CsTlHfF6 in P3m1, no. 156 / WC / conventional cell volume (Z = 1): 157.1 Å³ / volume per atom: 17.45 Å³
WMo3N4 in Pmm2 / PBEsol / volume of the unit cell (8 atoms): 79.59 Å³
BN in P-6m2, no. 187 / r2SCAN+rVV10 / unit cell volume: 34.96 Å³ / number of formula units Z: 2 / volume per atom: 8.740 Å³
ZrSnO4 in I-4m2, no. 119 / r2SCAN / cell volume V: 168.9 Å³ / number of atoms in the cell: 12 / volume per atom: 14.07 Å³
Co2Ru2GeSi in P4mm, no. 99 / r2SCAN (remark: doubtful) / unit-cell volume (6 atoms): 82.74 Å³
RbCa2Mo2O8(OH)·H2O in Cm / HSE06 / volume of the unit cell: 533.9 Å³ / number of formula units Z: 2
Na5NiO4 in Pbca, no. 61 / r2SCAN / conventional cell volume: 1118 Å³ / number of atoms in the cell: 80
Rb2ZnSiTe4 in C2, no. 5 / r2SCAN / cell volume: 614.6 Å³ / number of atoms in the cell: 16
CuPt-ordered InGaAs2 in R3m, no. 160 / PET-OMAD-S (machine-learned potential) / unit cell volume (hexagonal axes): 306.2 Å³ / number of formula units Z: 3 / volume per atom: 25.52 Å³
KYIn2I6 in R3, no. 146 / PBEsol / volume of the unit cell (hexagonal axes): 1320 Å³ / number of formula units Z: 3 / volume per atom: 44.00 Å³
P2WO6 in C2/m, no. 12 / PET-MAD-S 1.6 (machine-learned potential) / unit cell volume: 531.3 Å³ / number of atoms in the cell: 36 / volume per atom: 14.76 Å³
Ag2CdSiS3Te in Cm / PBEsol / volume of the conventional unit cell: 373.7 Å³ / number of atoms in the cell: 16